Computed values

| Compound | Symmetry | Functional | Result |
|---|---|---|---|
| monoclinic In₃Ga₃Sb₅As | Pm | PET-MAD-S 1.6 (machine-learned potential) | cell volume (Z = 2) 776.9 Å³; volume per atom 32.37 Å³ |
| Li2InGaSe4 | I-4 | r2SCAN+D3(BJ) | cell volume 388.3 Å³; number of formula units Z 2 |
| PbSn | R-3m | PET-OMat-S (machine-learned potential) | cell volume (hexagonal axes, 24 atoms) 964.4 Å³; volume per atom 40.18 Å³ |
| TeI | R-3m | optB86b-vdW | cell volume (hexagonal axes) 435.7 Å³; number of formula units Z 6; volume per atom 36.31 Å³ |
| Cd2Mg3ZnTe6 | P1 | r2SCAN0 | cell volume 395.8 Å³; number of formula units Z 1; volume per atom 32.98 Å³ |
| NiBeAl3 | Cmcm | DFT-r2SCAN | cell volume 270.0 Å³; number of atoms in the cell 20 |
| hexagonal Ta₄Co₃ | P6/mmm | DFT-PBEsol | cell volume 99.12 Å³; number of atoms in the cell 7 |
| orthorhombic Zn₂CrN₃ | Cmc2₁ | DFT-r2SCAN | cell volume 270.7 Å³; number of formula units Z 4 |